Computed values

La2NBr2F (Ibam), N vacancy
functional: r2SCAN with HSE06 band edges
remark: further charges may be stable
300 K emission peak width (FWHM) for capture of a CBM electron by the +3 charge state: 0.52 eV